crystal & space group & method & result \\
\hline
Sr2ZrMoO6 & P2_1/c & r2SCAN+U & Weiss temperature -24 K \\
LaNiIn2 & Cmcm & r²SCAN & width of the photon-energy range with hyperbolic dispersion 0.00 eV; ⟨ε2^inter⟩ (800–2500 nm) 33 \\